DFT results

| Compound | Symmetry | Functional | Unit-cell volume [Å³] | Number of atoms in the cell |
|---|---|---|---|---|
| LuAlCO | P63mc | r²SCAN | 101.6 | 8 |